Calculated properties

Q: What does r²SCAN+rVV10 and PBEsol+U give for NiGa2Se4 [P-3m1]?
A: The electronic dielectric constant is 8.98, the ε_ion is 2.12, the optical index n is 3.00, the birefringence is 0.306, the below-bandgap Fresnel reflectance is 0.250 and the electronic polarizability volume is 27.3 Å³ per formula unit.

Task: estimate the r²SCAN shifted to the HSE06 gap result for K2Li2SrF7 [C2/m].
Answer: electronic dielectric constant 9.73, Δn(λ → ∞) 2.986, birefringence value (Δn) at λ = 589 nm 0.068, photon energy at which the direct absorption coefficient reaches 1 μm⁻¹ 0.60 eV and calculated onset–gap separation (E_onset − E_gap) 0.00 eV